Computed values

DFT-HSE06 run on SrLu2S2H4 (I4/mmm) finished: theoretical energy gap = 1.2 eV